Calculated properties

Hf6CoTe2 (P-62m)
functional: PET-OMat-S (machine-learned potential)
cell volume: 185.7 Å³
number of formula units Z: 1